Computed values

compound & space group & method & result \\
\hline
Na$_5$ReO$_6$ & C2/m & r2SCAN & shear modulus G 45 GPa; E 110 GPa \\
Sr$_2$Ag$_3$Zn$_2$ & C2/m & r2SCAN & shear modulus G 19.6 GPa; E 51.5 GPa; Poisson's ratio 0.31; ρ$_{calc}$ 6.32 g/cc; K 44.7 GPa; universal elastic anisotropy (A$_U$) 0.55 \\
La$_3$Pd$_3$Zn$_8$ & Immm & r2SCAN & shear modulus G 30.1 GPa; E 80.3 GPa; Poisson's ratio 0.33; ρ$_{calc}$ 7.82 g/cc; K 80.6 GPa; universal elastic anisotropy (A$_U$) 0.22 \\
Mg$_6$GeAsN$_2$ & Fm-3m & r2SCAN & shear modulus G 52 GPa; E 132 GPa \\